Simulation summary

Th2Zn17-type Fe17N3Sm2 by DFT-r2SCAN -> 11 component of the elastic stiffness tensor in Voigt notation 257 GPa, 12 component of the elastic stiffness tensor in Voigt notation 92.7 GPa, 13 component of the elastic stiffness tensor in Voigt notation 93.4 GPa, 33 component of the elastic stiffness tensor in Voigt notation 319 GPa, 44 component of the elastic stiffness tensor in Voigt notation 85.1 GPa, 14 component of the elastic stiffness tensor in Voigt notation -0.3 GPa
CaPt5Si3 in #63 by DFT-r2SCAN -> 3d-projected local density of states at the Fermi level per eV per calcium atom 0.22, 5d-projected local density of states at the Fermi level per eV per platinum atom 0.25, 3p-projected local density of states at the Fermi level per eV per silicon atom 0.32
Sm2SnS5 in Pbam, at 300 K by DFT-r2SCAN -> lattice thermal conductivity 3.4 W/m·K, monoisotopic lattice thermal conductivity 3.5 W/m·K, lattice thermal conductivity including grain-boundary scattering (100 nm grains) 2.5 W/m·K, lattice contribution to the thermal diffusivity 1.9 mm²/s, volumetric specific heat at constant volume 1.77 MJ/(m³ K), Cv-weighted anharmonic phonon linewidth as % of frequency 1.9
MgAg2In2 in P-3m1 by DFT-r2SCAN -> real permittivity ε′ at 633 nm -0.87, Im(ε) at 633 nm 42
C11H14ClNO3S in P-1 by r2SCAN+rVV10 -> DOS effective mass md* of the conduction band 5.5 m₀, conduction-band effective DOS at 300 K 3.2e+20 cm⁻³, splitting between the lowest and second-lowest conduction bands 0.16 eV, effective mass of a hole (m*h) 9.7 m₀, mh* (DOS) 8.7 m₀, effective density of states for holes at T = 300 K 6.5e+20 cm⁻³
LiCaCoH6 in F-43m by DFT-r2SCAN -> position of the highest-frequency peak in the hydrogen NQR spectrum 0.057 MHz
AlBiO6Zn2 in #146, (11-20)-plane biaxial strain: -3%, cell clamped out of plane by DFT-r2SCAN (remark: doubtful: the result may have an error that comes from the set-up or the analysis) -> maximum first-shell Zn–neighbour separation r_max 2.225 Å
C11H7Cl2NS in #4 by r2SCAN+rVV10 -> per-atom electron population of the occupied S(3p) states 3.9, occupied S 3p band center relative to the valence band maximum -2.72 eV, per-atom electron population of the occupied Cl(3p) states 5.0, occupied Cl 3p band center relative to the valence band maximum -3.40 eV
BrCl5Tl6 in #12 by r2SCAN+rVV10 -> average Bader volume of Tl 32.2 Å³, average Bader volume of Br 38.3 Å³, average Bader volume of Cl 32.4 Å³
film of SiO2 (10-10) (P3221) on Ar (110) (Fm-3m) by r2SCAN+rVV10 -> work of separation per unit area 0.0755 J/m^2, shortest distance across the interface 3.13 Å, interfacial dipole 0.153 eV
AgF6Sn in #2 by DFT-HSE06 (remark: the magnetic order is undecided) -> maximum local magnetic moment 0.67 Bohr magnetons, magnetisation μ0M 0.00 T
HfPtSe6Sn in #146 by r2SCAN+D3(BJ) -> me* 1.21 m₀
(102) AgAlO2 surface in #122 by DFT-r2SCAN -> γ_surf 1.46 J/m^2
AgIn5Y6 in #65 by DFT-r2SCAN -> compression modulus 64 GPa
AlCuSe4Zn2 in #121, copper on the zinc site, in the growth environment that most promotes this defect by r2SCAN with HSE06 band edges -> charge-state +1 formation energy (EF at the VB maximum) 1.01 eV, charge-state 0 formation energy (EF at the VB maximum) 0.17 eV, charge-state -1 formation energy (EF at the VB maximum) 1.03 eV
Co12CrV3 in #123 by r2SCAN+SOC -> spin magnetization μ₀M 0.43 T
Ba2BiSb in #38 by r2SCAN+rVV10 -> average volume per atom 40.6 Å^3/atom
In5Mg2 in #127 by DFT-r2SCAN -> Vzz(Mg) 0.55 ×10²¹ V/m², ηQ(Mg) 0.22, absolute value of the nuclear quadrupole coupling constant of magnesium 2.63 MHz, position of the highest-frequency peak in the magnesium NQR spectrum 0.781 MHz
CuIn2Rh in #123 by DFT-r2SCAN -> ΔHf -0.22 eV/atom
AuBaGe2 in #166 by DFT-r2SCAN -> resistivity ρ at 300 K 32.0 micro-ohm cm
BaN2Zr in #129 by DFT-r2SCAN -> softest optical mode frequency at q = 0 (negative if unstable) 77.96 cm⁻¹, average high-frequency dielectric constant 6.764, orientationally averaged refractive index in the long-wavelength limit 2.601
Cl6MgTl4 in #167 by r2SCAN+rVV10 -> calculated lowest direct energy gap with spin–orbit effects 3.42 eV
Sr3Zn3BiAs2H3 in R3, at 5 GPa by DFT-PBEsol -> softest optical mode frequency at q = 0 (negative if unstable) 75.06 cm⁻¹
SV in #63, evaluated at temperature T = 600 K by DFT-r2SCAN -> lattice thermal conductivity 8.8 W/m·K, monoisotopic lattice thermal conductivity 8.8 W/m·K, lattice thermal conductivity including grain-boundary scattering (100 nm grains) 6.2 W/m·K, lattice contribution to the thermal diffusivity 3.4 mm²/s, volumetric specific heat at constant volume 2.56 MJ/(m³ K), Cv-weighted anharmonic phonon linewidth as % of frequency 1.9
Nb4AuC2 in Cmcm by DFT-r2SCAN -> average Bader volume of Nb 13.4 Å³, average Bader volume of Au 23.6 Å³, average Bader volume of C 12.1 Å³
Ge5La2Pd3 in #72 by DFT-r2SCAN -> average volume per atom 19.6 Å^3/atom
AlAs5Ga4 in #160 by DFT-HSE06 -> calculated smallest direct gap 1.59 eV; vs lab value: Al0.2Ga0.8As (alloy, F-43m): band gap 1.76 eV (film, low temperature, -400 mV bias, photocurrent onset)
RhSn8Y4 in #25 by DFT-r2SCAN -> energy width ΔE of the hyperbolic window 0.00 eV, average interband contribution to Im(ε) in the 800–2500 nm range 39
(101) HoSbZr surface in #139, top layer a half layer of Ho, then Zr and, on the other side, top layer a half layer of Ho, then Sb by r2SCAN+rVV10 -> average surface energy 1.66 J/m^2, azimuthally averaged mean surface stress (tensile > 0) 1.2 N/m
BaLa3Mn4O12 in Pmm2 by r2SCAN+U -> calculated E_CBM − E_VBM in the gapped spin channel 3.75 eV
AlNPSb in #17, lattice fixed to that of GaAlNP by r2SCAN+rVV10 -> density of electronic states g(E) within roughly 0.2 eV on either side of the Fermi level 0.146 states/eV per atom
MgCdSe2 in Cm by r2SCAN+rVV10 -> Pugh ratio (K/G) 3.32, speed of longitudinal sound waves 4.03 km/s, sound velocity vT (shear mode) 1.87 km/s, mean sound velocity vm 2.10 km/s, Debye temperature TD 208 K, minimum lattice thermal conductivity 0.48 W/m·K